Calculated properties

hexagonal Laves phase Mn2Co3Ge by r2SCAN -> density of states within about 0.4 eV of the Fermi energy 0.575 states/eV per atom, spin polarisation in the vicinity of the Fermi level -45.22 %, largest atomic spin magnetic moment 3.900 Bohr magnetons
Ag1 B2 Cu1 S2 Se2 (C2, #5), (010) biaxial strain, ε = +0.8% by LDA+U -> calculated band gap Eg 1.68 eV
Ti2VGa3 (Immm) by r2SCAN -> average Bader charge of Ti 1.24 e, average Bader charge of V 0.54 e, average Bader charge of Ga -1.01 e
DyPS4 (I41/acd), Mg on Dy's site, site 8a at 0 0.25 0.38 by r²SCAN with HSE06 band edges -> ZPL position for electron capture by a center of charge 0 2.44 eV, reorganisation energy λ for electron capture by a centre of charge 0 0.52 eV, mean phonon energy ħω for electron capture at q = 0 37 meV, lower bound to the Huang-Rhys S factor for electron capture at a centre in charge state 0 14.3, classical electron capture barrier ΔEb (initial charge 0) 1.76 eV, emission peak energy for radiative electron capture in charge state 0 1.92 eV
rock-salt SrO, barium incorporated on the strontium sublattice, at the allowed chemical potentials that minimize its formation energy by r²SCAN with HSE06 band edges -> formation energy in the +1 charge state with the Fermi level at the valence band maximum -0.08 eV, formation energy in the 0 charge state with the Fermi level at the valence band maximum 0.48 eV
Mg2CoH7 (Fm-3m) by r2SCAN -> bulk elastic modulus 87 GPa
In1 La1 Ru1 (C2/m, #12) by r2SCAN -> modulus of rigidity 30.1 GPa, elastic modulus 79.0 GPa, Poisson's ratio 0.31, volumetric mass density 8.22 g cm⁻³, B 68.3 GPa, Ranganathan–Ostoja-Starzewski anisotropy index 1.4
monoclinic ZrO2, neutral oxygen vacancy defect (on the site with bonds of Zr 2.15, Zr 2.17, Zr 2.26, Zr 2.27 Å), neutral by RPA+ on r²SCAN's orbitals (remark: this method missed its lab check) -> E_form vs. ½ O2(g) 6.52 eV
Bi1 Ca2 O6 Sc1 (P21/c, #14) by r2SCAN -> highest lattice vibrational frequency 686 cm^-1, highest LO phonon frequency at Γ 686 cm^-1, arithmetic mean of the phonon frequencies 320 cm^-1, equivalent Debye temperature for the first phonon frequency moment 613 K, largest phonon band gap 79 cm^-1, E_ZPE 59.4 meV per atom
Ca1 I2 N2 Sr3 (Cm, #8) by r²SCAN+rVV10 -> Ca-site Vzz 2.77 ×10²¹ V/m², asymmetry parameter of the electric field gradient at Ca 0.01, magnitude of e²qQ/h at the Ca site 2.73 MHz, highest ν_NQR(Ca) 0.585 MHz
Ag2 Au1 In2 Pd2 (C2/m, #12) by r2SCAN -> calculated band gap Eg 0.00 eV
Nb2 P1 S10 (P21212, #18) by r²SCAN+SOC -> spin splitting ΔEVB 1 meV, conduction-electron spin splitting 0.00 meV
P63/mmc BaAgSb(10-10) on F-43m GaN(110) by r²SCAN+rVV10 with HSE06 band edges -> valence-band edge of BaAgSb above that of GaN 2.74 eV, conduction-band edge of BaAgSb above that of GaN 0.0945 eV
double perovskite Cs2NaBiCl6 by r²SCAN and r²SCAN+rVV10 (remark: has imaginary modes) -> wavenumber of the highest-lying longitudinal polar phonon 274 cm^-1
Ag1 Cu8 (I4/mmm, #139) by HSE06 -> cell volume per atom 12.6 Å3/atom
a-Sb43Te37Si20 by r²SCAN+rVV10 (remark: a learned potential made the glass; this method failed its lab check; its conductivities tend to be low) -> κ at room temperature in the Allen-Feldman model 0.131 W/m·K, thermal diffusivity D at room temperature 0.111 mm²/s
Bi3 S2 Sb3 Te7 (P1, #1) by HSE06+D3(BJ) -> calculated maximum gap around the Fermi energy 0.760 eV, calculated occupied-unoccupied gap 0.760 eV
In1 Sn3 (Pm-3m, #221) by r²SCAN+rVV10 -> calculated band gap Eg 0.00 eV
Pb1 Ra3 Se4 (Cmmm, #65) by r²SCAN+rVV10 -> electron effective mass me* along the c direction 0.19 mₑ, electron m* (∥ a) 0.38 mₑ, effective mass of electrons along the crystallographic b axis 2.1 mₑ
Sr3CdO4 (Cmmm) by r2SCAN -> convex hull distance ΔE_hull 30 meV per atom, cohesive energy Ec 4.75 eV/atom, volumetric mass density 5.69 g cm⁻³
Cr1 Ni1 O8 P2 (P21/m, #11) by HSE06 -> largest sphere-integrated Cr moment magnitude 1.75 Bohr magnetons, largest sphere-integrated Ni moment magnitude 1.72 Bohr magnetons
LaHfPd4Al2 (P-6m2) by r2SCAN -> calculated energy gap including spin-orbit interaction 0.00 eV
Ba1 F1 Pt1 (R-3m, #166), 300 K by r2SCAN -> κL along a in a single 100 nm grain 5.2 W/m·K, b-axis κph within one 100 nm crystallite 5.2 W/m·K, c-axis lattice thermal conductivity of a single 100 nm grain 1.5 W/m·K
CsCl-type CaPd (Pm-3m) by r2SCAN -> median phonon energy weighted by contribution to the resistivity at 77 K 7.3 meV
Ir5 Nb2 Ni1 (Amm2, #38) by r2SCAN (remark: metallic, and in good metals electrons carry most of the heat) -> Pugh's ratio B/G 1.93, compressional wave velocity 5.57 km/s, S-wave velocity VS 3.08 km/s, Debye velocity 3.43 km/s, Debye temperature 419 K, minimum phonon thermal conductivity 1.1 W/m·K
Mg2NiAl3 (P63/mmc) by PBEsol -> stiffness matrix element C33 181.5 GPa, stiffness matrix element C44 49.00 GPa, VRH Poisson's ratio 0.257, isotropic aggregate VP 6.894 km/s, polycrystalline transverse sound velocity 3.945 km/s, ΘD (elastic) 516.4 K
rhombohedral NiCl2(0001) deposited on cubic Ge(111) by r²SCAN+rVV10 with HSE06 band edges -> valence-band edge of NiCl2 above that of Ge -3.04 eV, conduction-band edge of NiCl2 above that of Ge 0.519 eV
La2PdPt3Ge4 (P-4m2) by r2SCAN -> ratio of absorption cross-section to particle volume for a small sphere suspended in water at wavelengths of 400 to 700 nm 22 μm²/μm³, ratio of absorption cross-section to particle volume for a small sphere suspended in water at wavelengths of 700 to 1350 nm 6.6 μm²/μm³
Ba4AgSn3O12 (Im-3m) by HSE06 -> calculated band gap Eg 0.74 eV
N4 Sc4 Ti1 (I4/m, #87), lanthanum incorporated on the scandium sublattice, 1/16 substitution by r²SCAN+SOC -> density of states within about 0.4 eV of the Fermi energy 0.426 states/eV per atom
V2P (Pnma) by r2SCAN -> zero-point lattice expansion ΔV/V 0.53 % of volume, equilibrium volume at room temperature 12.66 Å3/atom, crystal density (300 K) 5.81 g cm⁻³, bulk modulus without zero-point or thermal effects 217 GPa, K(T = 0 K) 213 GPa, K(T = 300 K) 210 GPa
Ca1 Ni2 O4 (Cmcm, #63) by HSE06 -> calculated spin-resolved band gap (one channel) 2.83 eV